DFT results

According to r2SCAN+rVV10, Be(0001) on B-ended ScB2(11−21) (aluminium diboride structure) has a W_sep of 3.79 J/m^2, a work of adhesion (capped at twice the metal surface energy) of 3.79 J/m^2, a θc of 26 deg and a metal–substrate distance of 1.35 Å.

According to SCAN, Al₄As₄InP (Imm2) (remark: doubtful: it includes the strain energy of another functional's geometry) has a formation enthalpy of -0.56 eV per atom.

According to r²SCAN, Au₄CuGa₃Y₂ (P4̄m2) has an ε2 at 3 eV excluding the intraband (Drude) term of 10 and an ε2 at 5 eV excluding the intraband (Drude) term of 7.4.

At the HSE06 level, interstitial F in Cs2HfF6 (P-3m1) (remark: further charges may be stable) shows an ε(1+/0) − Ev of 0.95 eV, an Ec − ε(1+/0) of 8.63 eV, an ε(0/1-) − Ev of 2.87 eV and an Ec − ε(0/1-) of 6.71 eV.

According to r²SCAN, LaAu3Al7 (R-3c) has an avg. Im ε_inter for λ from 800 to 2500 nm of 28.

According to SCAN, CV2 (P-3m1) (+1% biaxial strain in the (11-20) plane) has an average vF of 2.333 10⁵ m/s.

At the r²SCAN level, β-Ga₂O₃(2̄01) with a Ti₂AlN overlayer shows an interface energy E_int of -3.93 J/m^2.

According to r²SCAN, CSi₉Y₁₅ (P6₃mc) has a magnetization of 0.016 T and a spin polarization of the density of states at the Fermi level of 3 %.

According to r²SCAN, Cs₂Ge₃Pt₄Si (Amm2) has a mass density of 8.21 g/cc, an energy above the convex hull of competing phases of 23 meV atom⁻¹, a cohesion energy of 4.57 eV per atom and a DOS at EF of 0.24 per eV per atom.

According to r2SCAN + SOC, Br₆CsHg₂Li (R3̄) has a valence-band spin-splitting energy of 0.00 meV, a valence-band spin-splitting constant of 0.00 eV Å, a spin splitting of the conduction band of 0.00 meV and a spin-splitting strength α in the conduction band of 0.00 eV Å.

According to r2SCAN with HSE06 band edges, a Mg dopant on an Al site (Mg_Al) in Al₂Ga₃P₃S₃ (Pmm2) (defect formation energy minimized over growth conditions) (remark: further charges may be stable) has a formation energy ΔEf with the Fermi level at the center of the bandgap of 0.90 eV.

According to HSE06, PbS₄Sr₃ (I4/mmm) (carriers: both) has a minimum vertical separation between the two lowest conduction bands near the CBM (HSE06) of 1.24 eV, a minimum direct CB1–CB2 splitting near the CBM (HSE06, up to 5 eV) of 1.24 eV, a HSE06 hole effective mass along the lightest direction of 0.17 m0, a mh* in the heaviest direction (HSE06) of 16.88 m0, a hole density-of-states effective mass (HSE06) of 0.79 m0 and an assured valence-band density of states effective mass at the HSE06 level of 0.79 m0.

According to r²SCAN, CRu₃Zr (Pm3̄m) has a volume-normalized absorption cross section of a small nanosphere in water (400–700 nm) of 4.6 μm²/μm³ and a volume-normalized absorption cross section of a small nanosphere in water (700–1350 nm) of 4.4 μm²/μm³.

At the r²SCAN level, Ag₅S₄Si (Pmmn) shows an Ag 4d partial density of states at the Fermi level per eV per Ag atom of 0.054, a Si 3p partial density of states at the Fermi level per eV per Si atom of 0.082 and a S 3p partial density of states at the Fermi level per eV per S atom of 0.16.

At the PBEsol+D3 level, α-quartz GeO₂ shows a theoretical minimum direct band gap of 3.573 eV. Experiment gives GeO2 (P3121) a band gap of 6.6 eV (hexagonal, quartz type).

According to PBEsol, the (010) surface of HNiOCl (R3m) (9.7 Å film) has a height difference between the highest and lowest nuclei in the film of 8.830 Å and a separation of the closest pair of atoms of 0.979 Å.

According to r2SCAN+rVV10, GaMg₂Rh (Fm3̄m) has a B0 of 95 GPa.

According to PBEsol, Al₄NP₂Sb (P4̄m2) (ε_biax = +0.8% in the (110) plane) has a min. optical phonon freq. at Γ (imag. as negative) of 59.14 1/cm.

According to phonons alone in r2SCAN, at 300 K, BHoNi₂ (Pnma) has an electron mean free path λ at room temperature (r2SCAN) of 1.7 nm.

At the r²SCAN level, AlS₈W₄ (F4̄3m) shows a Vzz at the Al nucleus of 0.00 ×10²¹ V/m², a Vzz at the W nucleus of 0.96 ×10²¹ V/m² and a W quadrupolar asymmetry parameter ηQ of 0.00.

At the MS2 level, MoIr3 (P63/mmc) shows a density of states within about 0.4 eV of the Fermi energy of 0.628 states/eV per atom.

According to r2SCAN+rVV10, Br₈MgPbSn₂ (P2/m) has a shortest Mg–Br bond length of 2.68 Å, a shortest Sn–Br bond length of 2.95 Å and a shortest Pb–Br bond length of 3.00 Å.

At the r2SCAN+U level, Fe₃NiO₂₄P₆V₂ (P1) shows an elastic shear modulus of 39.8 GPa, a Young modulus of 110 GPa, a Poisson coefficient of 0.38, a mass density of 3.54 g/cc, a bulk modulus −V(∂P/∂V) of 152 GPa and a universal anisotropy of 1.1.

According to r²SCAN, Sr2In3Ge2 (C2/m) has an elastic constant C44 of 32.7 GPa, an elastic constant C55 of 15.4 GPa, an elastic constant C66 of 22.8 GPa, an elastic constant C15 of 1.6 GPa, an elastic constant C25 of -9.7 GPa and an elastic constant C35 of 6.1 GPa.